r²SCAN run on Ti6CoAs2 (space group P-62m) finished: electronic DOS at the Fermi energy = 0.58 per eV per atom
r2SCAN+U run on SrCr3(BO3)4 (space group R32) finished: electronic DOS at the Fermi energy = 0.29 per eV per atom
r²SCAN run on CaPdAu2Ga4 (space group R-3m) finished: electronic DOS at the Fermi energy = 0.38 per eV per atom
r²SCAN run on Zr2TaRh (space group P4/mmm) finished: electronic DOS at the Fermi energy = 0.76 per eV per atom
r²SCAN run on LaAu2As2 (space group I4/mmm) finished: electronic DOS at the Fermi energy = 0.41 per eV per atom
r²SCAN run on Sr2CuAu6Si (space group R-3m) finished: electronic DOS at the Fermi energy = 0.36 per eV per atom
r2SCAN+U run on Mn3AsO8 (space group P63mc) finished: electronic DOS at the Fermi energy = 0.22 per eV per atom
r²SCAN run on Cr2RhTe4 (space group Fdd2) finished: electronic DOS at the Fermi energy = 0.34 per eV per atom
r²SCAN run on Ca5ScZn6 (space group Cmmm) finished: electronic DOS at the Fermi energy = 0.59 per eV per atom
r²SCAN run on Ca2PdAg6 (space group C2/m) finished: electronic DOS at the Fermi energy = 0.33 per eV per atom
r²SCAN run on Y2Cu2Sb (space group P4/mbm) finished: electronic DOS at the Fermi energy = 0.54 per eV per atom
r2SCAN+rVV10 run on Tb4SiBr6 (space group Pbam) finished: electronic DOS at the Fermi energy = 0.29 per eV per atom
r²SCAN run on Cs2Pa3UO12 (space group R-3m) finished: electronic DOS at the Fermi energy = 0.53 per eV per atom
r²SCAN run on Hf9Mo4Fe (space group P63/mmc) finished: electronic DOS at the Fermi energy = 0.98 per eV per atom
r²SCAN run on LaSc5Zn4 (space group P4/mmm) finished: electronic DOS at the Fermi energy = 0.89 per eV per atom
r²SCAN run on Ti4Nb2In2C (space group I4/mmm) finished: electronic DOS at the Fermi energy = 0.66 per eV per atom
r²SCAN run on MnNi7Bi2As2 (space group I4/mmm) finished: electronic DOS at the Fermi energy = 0.50 per eV per atom
r²SCAN run on La2CoZnIn (space group P4/mmm) finished: electronic DOS at the Fermi energy = 0.66 per eV per atom
r2SCAN+U run on olivine-type NiPO4 finished: electronic DOS at the Fermi energy = 0.14 per eV per atom
r²SCAN run on Ta11Nb (space group Cmmm) finished: electronic DOS at the Fermi energy = 1.25 per eV per atom
r²SCAN run on TbCoSi2 (space group Cmcm) finished: electronic DOS at the Fermi energy = 0.44 per eV per atom
r²SCAN run on Cu2Zn6Al (space group C2/m) finished: electronic DOS at the Fermi energy = 0.23 per eV per atom
r²SCAN run on nickeline (NiAs) (space group P63/mmc) finished: electronic DOS at the Fermi energy = 0.46 per eV per atom
r²SCAN run on Ca2MgGa4Al3 (space group P-4m2) finished: electronic DOS at the Fermi energy = 0.19 per eV per atom